Computed values

| formula | symmetry | system | method | result |
|---|---|---|---|---|
| CsLiSnAs<sub>2</sub> | No. 12 | - | r2SCAN+rVV10 | hole eff. mass (b direction) 0.34 m₀; hole effective mass along [100] 5.0 m₀; hole effective mass m<sub>h</sub>* normal to the (001) plane 34 m₀ |
| ZnTe | - | Au interstitial migration, q=-1 | HSE06 | 3D migration barrier 0.49 eV |